r2SCAN meta-GGA predicts that the 4M-YSeF(100) surface (outermost layer F, subsurface Y) has an unoccupied surface-state depth (Ec − Ess) of 0.12 eV and an azimuthally averaged tensile surface stress of -0.4 N/m.